DFT results

crystal; space group; functional; result
Ba2PdZn; R3m; r2SCAN+rVV10; "formation energy relative to the convex hull 0.0 meV/atom; cohesive energy 3.07 eV atom⁻¹; D(EF) 0.57 per eV per atom; unrenormalised electronic heat capacity coefficient 5.40 mJ/(mol K²); ρ_calc 5.00 g/cm3"
Ba4Au3; R-3m; DFT (r2SCAN); "formation energy relative to the convex hull 20 meV/atom; cohesive energy 3.31 eV atom⁻¹; D(EF) 0.74 per eV per atom; unrenormalised electronic heat capacity coefficient 12.18 mJ/(mol K²); ρ_calc 7.44 g/cm3; formation energy E_f calculated with spin–orbit coupling (SOC) -0.670 eV atom⁻¹"
Na2Mn2RhO6; C2/m; r2SCAN+U; "formation energy relative to the convex hull 27 meV/atom; D(EF) 0.28 per eV per atom; unrenormalised electronic heat capacity coefficient 7.2 mJ/(mol K²); ρ_calc 4.71 g/cm3"
Cu2PdAsSe4; I-4; DFT (r2SCAN); "formation energy relative to the convex hull 123 meV/atom; cohesive energy 3.24 eV atom⁻¹; D(EF) 0.59 per eV per atom; unrenormalised electronic heat capacity coefficient 11.12 mJ/(mol K²); ρ_calc 5.87 g/cm3"
ScMgTl2; P4/mmm; DFT (r2SCAN); "formation energy relative to the convex hull 0.0 meV/atom; cohesive energy 2.71 eV atom⁻¹; D(EF) 0.35 per eV per atom; unrenormalised electronic heat capacity coefficient 3.28 mJ/(mol K²); ρ_calc 8.70 g/cm3; formation energy E_f calculated with spin–orbit coupling (SOC) -0.280 eV atom⁻¹"
AgIn3Bi2; Cmcm; r2SCAN+rVV10; "formation energy relative to the convex hull 132 meV/atom; cohesive energy 2.61 eV atom⁻¹; D(EF) 0.36 per eV per atom; unrenormalised electronic heat capacity coefficient 5.04 mJ/(mol K²); ρ_calc 8.89 g/cm3; formation energy E_f calculated with spin–orbit coupling (SOC) 0.092 eV atom⁻¹"
MgMn2GaO6; P1; r2SCAN+U; "formation energy relative to the convex hull 44 meV/atom; D(EF) 0.018 per eV per atom; unrenormalised electronic heat capacity coefficient 0.4 mJ/(mol K²); ρ_calc 5.09 g/cm3"
Sc2Zr3Co2; C2/m; DFT (r2SCAN); "formation energy relative to the convex hull 61 meV/atom; cohesive energy 5.08 eV atom⁻¹; D(EF) 0.76 per eV per atom; unrenormalised electronic heat capacity coefficient 12.53 mJ/(mol K²); ρ_calc 5.77 g/cm3"